Simulation summary

PBE gives bcc tantalum a unit-cell volume of 36.57 Å³ and a number of atoms in the cell of 2. PBEsol predicts that ordered BaSi$_{1.5}$Ge$_{0.5}$ in Imm2, #44 has a volume of the unit cell (12 atoms) of 305.4 Å³ and a volume per atom of 25.45 Å³.